Calculations on orthorhombic Sc2PuS4 (space group Cmcm, orthorhombic) with DFT-r2SCAN yield a distance to the convex hull of 2 meV per atom, a crystal binding energy relative to isolated atoms of 5.51 eV atom⁻¹, a density of states at the Fermi level of 0.43 per eV per atom, a Sommerfeld constant without mass enhancement of 7.07 mJ/(mol K²), a ρ_calc of 5.28 g cm⁻³ and a formation energy E_f calculated with spin–orbit coupling (SOC) of -2.190 eV atom⁻¹.
Calculations on rhombohedral NbNi (space group R-3m, rhombohedral) with DFT-r2SCAN yield a distance to the convex hull of 11 meV per atom, a crystal binding energy relative to isolated atoms of 5.75 eV atom⁻¹, a density of states at the Fermi level of 0.88 per eV per atom, a Sommerfeld constant without mass enhancement of 4.14 mJ/(mol K²) and a ρ_calc of 8.98 g cm⁻³.
With DFT-r2SCAN, we obtain for orthorhombic CaPtGe2 (space group Cmcm, orthorhombic) a distance to the convex hull of 0.0 meV per atom, a crystal binding energy relative to isolated atoms of 4.67 eV atom⁻¹, a density of states at the Fermi level of 0.30 per eV per atom, a Sommerfeld constant without mass enhancement of 2.80 mJ/(mol K²), a ρ_calc of 8.02 g cm⁻³ and a formation energy E_f calculated with spin–orbit coupling (SOC) of -0.781 eV atom⁻¹.
Calculations on Zr4C3P (space group P63/mmc) with DFT-r2SCAN yield a distance to the convex hull of 6 meV per atom, a crystal binding energy relative to isolated atoms of 7.26 eV atom⁻¹, a density of states at the Fermi level of 0.18 per eV per atom, a Sommerfeld constant without mass enhancement of 3.52 mJ/(mol K²) and a ρ_calc of 6.22 g cm⁻³.
Calculations on rhombohedral SrAg2Zn9 (space group R-3m, rhombohedral) with DFT-r2SCAN yield a distance to the convex hull of 76 meV per atom, a crystal binding energy relative to isolated atoms of 1.86 eV atom⁻¹, a density of states at the Fermi level of 0.21 per eV per atom, a Sommerfeld constant without mass enhancement of 6.0 mJ/(mol K²) and a ρ_calc of 7.54 g cm⁻³.
Calculations on tetragonal La2MgCu4Ga3 (space group P-4m2, tetragonal) with DFT-r2SCAN yield a distance to the convex hull of 58 meV per atom, a crystal binding energy relative to isolated atoms of 3.76 eV atom⁻¹, a density of states at the Fermi level of 0.66 per eV per atom, a Sommerfeld constant without mass enhancement of 15.7 mJ/(mol K²) and a ρ_calc of 6.73 g cm⁻³.
Calculations on Y2Pd3AgGe4 (space group P-4m2) with DFT-r2SCAN yield a distance to the convex hull of 54 meV per atom, a crystal binding energy relative to isolated atoms of 4.58 eV atom⁻¹, a density of states at the Fermi level of 0.38 per eV per atom, a Sommerfeld constant without mass enhancement of 9.0 mJ/(mol K²) and a ρ_calc of 7.97 g cm⁻³.
Calculations on monoclinic YSc3Se2 (space group C2/m, monoclinic) with DFT-r2SCAN yield a distance to the convex hull of 83 meV per atom, a crystal binding energy relative to isolated atoms of 4.74 eV atom⁻¹, a density of states at the Fermi level of 0.43 per eV per atom, a Sommerfeld constant without mass enhancement of 6.00 mJ/(mol K²) and a ρ_calc of 4.65 g cm⁻³.
With DFT-r2SCAN, we obtain for rhombohedral La2Rh2Ir5 (space group R-3m, rhombohedral) a distance to the convex hull of 0.0 meV per atom, a crystal binding energy relative to isolated atoms of 6.58 eV atom⁻¹, a density of states at the Fermi level of 0.83 per eV per atom, a Sommerfeld constant without mass enhancement of 17.64 mJ/(mol K²), a ρ_calc of 14.73 g cm⁻³ and a formation energy E_f calculated with spin–orbit coupling (SOC) of -0.550 eV atom⁻¹.
Calculations on tetragonal CaAuBi2 (space group I4/mmm, tetragonal) with r²SCAN+rVV10 yield a distance to the convex hull of 100 meV per atom, a crystal binding energy relative to isolated atoms of 3.28 eV atom⁻¹, a density of states at the Fermi level of 0.47 per eV per atom, a Sommerfeld constant without mass enhancement of 4.44 mJ/(mol K²), a ρ_calc of 10.35 g cm⁻³ and a formation energy E_f calculated with spin–orbit coupling (SOC) of -0.491 eV atom⁻¹.
Calculations on monoclinic Tl2PuTeSe4 (space group P2/m, monoclinic) with r²SCAN+rVV10 yield a distance to the convex hull of 98 meV per atom, a crystal binding energy relative to isolated atoms of 3.43 eV atom⁻¹, a density of states at the Fermi level of 0.35 per eV per atom, a Sommerfeld constant without mass enhancement of 6.64 mJ/(mol K²), a ρ_calc of 7.34 g cm⁻³ and a formation energy E_f calculated with spin–orbit coupling (SOC) of -0.692 eV atom⁻¹.
With DFT-r2SCAN, we obtain for monoclinic Sc4V2Sn3C3 (space group C2/c, monoclinic) a distance to the convex hull of 54 meV per atom, a crystal binding energy relative to isolated atoms of 5.49 eV atom⁻¹, a density of states at the Fermi level of 0.41 per eV per atom, a Sommerfeld constant without mass enhancement of 11.6 mJ/(mol K²), a ρ_calc of 5.74 g cm⁻³ and a formation energy E_f calculated with spin–orbit coupling (SOC) of -0.655 eV atom⁻¹.
With DFT-r2SCAN, we obtain for tetragonal divanadium hydride (V2H) (space group I4_1/amd, tetragonal) a distance to the convex hull of 9 meV per atom, a crystal binding energy relative to isolated atoms of 4.07 eV atom⁻¹, a density of states at the Fermi level of 0.71 per eV per atom, a Sommerfeld constant without mass enhancement of 5.01 mJ/(mol K²) and a ρ_calc of 6.00 g cm⁻³. In the lab, VH0.5 (alloy) shows a Sommerfeld coefficient of 4.54 mJ/(mol K²).
With DFT-r2SCAN, we obtain for tetragonal CaYAg2 (space group P4/mmm, tetragonal) a distance to the convex hull of 13 meV per atom, a crystal binding energy relative to isolated atoms of 3.29 eV atom⁻¹, a density of states at the Fermi level of 0.68 per eV per atom, a Sommerfeld constant without mass enhancement of 6.40 mJ/(mol K²) and a ρ_calc of 5.83 g cm⁻³.
With r²SCAN+rVV10, we obtain for rhombohedral K4U3ZrSe8 (space group R-3m, rhombohedral) a distance to the convex hull of 19 meV per atom, a crystal binding energy relative to isolated atoms of 4.68 eV atom⁻¹, a density of states at the Fermi level of 0.33 per eV per atom, a Sommerfeld constant without mass enhancement of 12.3 mJ/(mol K²), a ρ_calc of 5.74 g cm⁻³ and a formation energy E_f calculated with spin–orbit coupling (SOC) of -1.585 eV atom⁻¹.
Calculations on Ti2AuGa3 (space group Imm2) with DFT-r2SCAN yield a distance to the convex hull of 56 meV per atom, a crystal binding energy relative to isolated atoms of 3.98 eV atom⁻¹, a density of states at the Fermi level of 0.31 per eV per atom, a Sommerfeld constant without mass enhancement of 4.44 mJ/(mol K²), a ρ_calc of 8.75 g cm⁻³ and a formation energy E_f calculated with spin–orbit coupling (SOC) of -0.445 eV atom⁻¹.
Calculations on Zr5Sb (space group Cmmm) with DFT-r2SCAN yield a distance to the convex hull of 90 meV per atom, a crystal binding energy relative to isolated atoms of 5.46 eV atom⁻¹, a density of states at the Fermi level of 1.13 per eV per atom, a Sommerfeld constant without mass enhancement of 16.02 mJ/(mol K²), a ρ_calc of 7.06 g cm⁻³ and a formation energy E_f calculated with spin–orbit coupling (SOC) of -0.294 eV atom⁻¹.
With DFT-r2SCAN, we obtain for monoclinic Y2Co2B2C (space group C2/m, monoclinic) a distance to the convex hull of 76 meV per atom, a crystal binding energy relative to isolated atoms of 5.83 eV atom⁻¹, a density of states at the Fermi level of 0.40 per eV per atom, a Sommerfeld constant without mass enhancement of 6.58 mJ/(mol K²) and a ρ_calc of 5.97 g cm⁻³.
Calculations on tetragonal Fe2TiGe (space group P4/mmm, tetragonal) with DFT-r2SCAN yield a distance to the convex hull of 127 meV per atom, a crystal binding energy relative to isolated atoms of 4.73 eV atom⁻¹, a density of states at the Fermi level of 0.47 per eV per atom, a Sommerfeld constant without mass enhancement of 4.48 mJ/(mol K²) and a ρ_calc of 7.13 g cm⁻³.
With DFT-r2SCAN, we obtain for tetragonal YMg4Ag2 (space group P4_2/mnm, tetragonal) a distance to the convex hull of 31 meV per atom, a crystal binding energy relative to isolated atoms of 2.55 eV atom⁻¹, a density of states at the Fermi level of 0.54 per eV per atom, a Sommerfeld constant without mass enhancement of 8.89 mJ/(mol K²) and a ρ_calc of 4.35 g cm⁻³.
With DFT-r2SCAN, we obtain for monoclinic Ni2Ru (space group C2/m, monoclinic) a distance to the convex hull of 107 meV per atom, a crystal binding energy relative to isolated atoms of 5.09 eV atom⁻¹, a density of states at the Fermi level of 1.10 per eV per atom, a Sommerfeld constant without mass enhancement of 7.80 mJ/(mol K²) and a ρ_calc of 10.41 g cm⁻³.
With DFT-r2SCAN, we obtain for LiYb2InGe2 (space group Pnma) a distance to the convex hull of 0.0 meV per atom, a crystal binding energy relative to isolated atoms of 3.33 eV atom⁻¹, a density of states at the Fermi level of 0.16 per eV per atom, a Sommerfeld constant without mass enhancement of 2.34 mJ/(mol K²), a ρ_calc of 7.87 g cm⁻³ and a formation energy E_f calculated with spin–orbit coupling (SOC) of -0.693 eV atom⁻¹.
Calculations on cubic ScZrCoNi (space group F-43m, cubic) with DFT-r2SCAN yield a distance to the convex hull of 59 meV per atom, a crystal binding energy relative to isolated atoms of 5.12 eV atom⁻¹, a density of states at the Fermi level of 0.74 per eV per atom, a Sommerfeld constant without mass enhancement of 7.00 mJ/(mol K²) and a ρ_calc of 6.54 g cm⁻³.
With DFT-r2SCAN, we obtain for Cu2AlSe2S (space group Cc) a distance to the convex hull of 16 meV per atom, a crystal binding energy relative to isolated atoms of 3.86 eV atom⁻¹, a density of states at the Fermi level of 0.57 per eV per atom, a Sommerfeld constant without mass enhancement of 7.98 mJ/(mol K²) and a ρ_calc of 4.73 g cm⁻³.